First-principles data

Calculations on Mg₂NF [I4₁/amd] (temp. 300 K) with DFT-r2SCAN yield a cubic forces at classical thermal displacements percent of harmonic of 14, a four phonon percent of heat carrying phonons scattering of 17 and a tunnelling percent of conductivity of 4.
With PET-MAD-S 1.6 (machine-learned potential), we obtain for PbSnGePAs [P1] a formation energy of 0.03 eV per atom.
Calculations on Pd8GaSi2 [C2/m] with DFT-r2SCAN yield an electrons per atom (filled shells, Pd 4d) of 9.3, a band centre from the Fermi level (filled shells, Pd 4d) of -3.14 eV, an electrons per atom (filled shells, Ga 4s) of 1.2, a band centre from the Fermi level (filled shells, Ga 4s) of -6.98 eV, an electrons per atom (filled shells, Ga 4p) of 2.1 and a band centre from the Fermi level (filled shells, Ga 4p) of -3.39 eV.
With r2SCAN+rVV10, we obtain for HgGeF3 [P-1] an electron density of states mass of 0.77 m_e, an effective density of conduction states at 300 K of 1.7e+19 per cm³, a distance to the next conduction band of 0.83 eV, a hole mass of 0.24 m_e, a hole density of states mass of 0.88 m_e and an effective density of valence states at 300 K of 2.1e+19 per cm³.
With r2SCAN with HSE06 band edges, we obtain for a strontium vacancy in cubic perovskite SrTiO₃ (defect formation energy minimized over growth conditions) (remark: The perfect crystal gains by a distortion that a defect or a carrier set off in the larger supercell, so it is probably unstable at 0 K, and these numbers are for the undistorted form) a formation energy with Fermi level at valence band top (charge +2) of 2.76 eV, a formation energy with Fermi level at valence band top (charge 0) of 3.77 eV and a formation energy with Fermi level at valence band top (charge -2) of 4.47 eV.
Calculations on LiAgBa₂Te₂F₂ [P4̄m2] (using the LiAgPb₂Te₂F₂ cell parameters) with DD-r2SCANH yield a calculated band gap of 3.37 eV.
With r2SCAN+U, we obtain for the strontium nickel fluoride SrNiF₄ [Cmcm] a volume of 13.7 Å³ per atom.
With DFT-r2SCAN, we obtain for Sc3TiPd4 [I4/mmm] a site moments (Ti) of 0.43 μB.
With DFT-r2SCAN, we obtain for Sc₄GaC₂S [P6̄m2] (remark: metallic, and in good metals electrons carry most of the heat) a bulk over shear modulus of 1.51, a longitudinal sound speed of 7.22 km/s, a transverse sound speed of 4.28 km/s, a mean sound speed of 4.74 km/s, a Debye temperature of 555 K and a minimum lattice thermal conductivity of 1.4 W/(m K).
With DFT-r2SCAN, we obtain for Cs2SnCd2Te4 [C2/m] a density of 5.306 g/cm³, a mean distance to the nearest neighbour of 3.104 Å, a lattice constant a of 17.41 Å, a lattice constant b of 4.715 Å, a lattice constant c of 9.008 Å and a β of the conventional cell of 108.6 °.
With DFT-r2SCAN, we obtain for the rubidium lithium scandium fluoride RbLiScF₅ [C2/c] a volume of 15.8 Å³ per atom.
Calculations on the potassium thallium cerium selenide K₃TlCe₂Se₆ [C2/m] with DFT-HSE06 yield a calculated band gap of 1.19 eV.
Calculations on LaZn₂Al₆ intermetallic [P4/mmm] with DFT-r2SCAN yield a formation energy of -0.20 eV per atom.
Calculations on the hafnium zirconium titanium nitride HfZr₂TiN₂ [Amm2] with PBEsol+DMFT yield a largest lasting moment of a d shell in the paramagnet of 0.084 μB, a largest instantaneous moment of a d shell of 1.500 μB and a mass enhancement of the quasiparticles of 1.055.
With r2SCAN+rVV10, we obtain for GdBiO₂Br₂ [P4mm] a Neel temperature of 1.8 K, a mean field temperature of 4.7 K, a Curie Weiss temperature of -6.1 K, a magnon bandwidth of 0.35 meV and a fastest magnon speed of 0.15 km/s.
With DFT-r2SCAN, we obtain for VW₂MoCr intermetallic [P2₁/m] a magnetic moment of 0.00 μB per atom.